Simulation summary

compound, symmetry, system, theory, remark, result
orthorhombic Pt-Ni compound Pt₃Ni₇, "Pmm2, #25", "(110) facet, 8.4 Å film", HSE06, "doubtful: the cells may be in different spin or electronic states, so their differences needn't come from the stated change", net magnetization 0.82 μB per atom
orthorhombic Sr-Ag-Au compound SrAg₄Au₂, "Cmmm, #65", -, r2SCAN, -, Drude plasma energy ħΩ_p 5.66 eV; root-mean-square Fermi velocity 9.14 ×10⁵ m/s; ρλ 14.9 ×10⁻¹⁶ Ω m²; smallest intraband plasma frequency 5.21 eV; maximum Drude plasma frequency 6.43 eV; resistivity scaling figure of merit ρλ for the best axis 11.7 ×10⁻¹⁶ Ω m²
trigonal calcium palladium iridium oxide CaPdIrO₆, "P3̄1c, #163", at 600 K, r2SCAN, -, median group velocity of heat-carrying phonons along the direction of lowest thermal conductivity 1.4 km/s; median relaxation time of heat-carrying phonons along the lowest-κ direction 6.5 ps
triclinic barium yttrium aluminum selenide Ba₂YAlSe₅, "P1̄, #2", -, r2SCAN+rVV10, -, mean atomic volume 29.2 Å^3/atom
monoclinic La-Ag-Al compound La₃Ag₂Al₄, "C2/m, #12", -, r2SCAN, -, principal EFG component Vzz at the Ag site 16.9 ×10²¹ V/m²; (Vxx − Vyy)/Vzz at the Ag site 0.09
orthorhombic Sc-Ni compound ScNi₅, "Cmmm, #65", -, r2SCAN, -, "optical dielectric constant (real part, 633 nm) -4.6; imaginary part of the dielectric function at 633 nm 25"
tetragonal BaCuSi₂O₆ (Han purple), "I4/mmm, #139", -, r2SCAN, -, energy offset ΔE to the next same-spin valence band 0.79 eV
monoclinic lithium silver neptunium oxide LiAgNpO₅, "C2/c, #15", -, r2SCAN, -, NN Np–O separation 1.85 Å; NN Li–O separation 1.92 Å; NN Ag–O separation 2.07 Å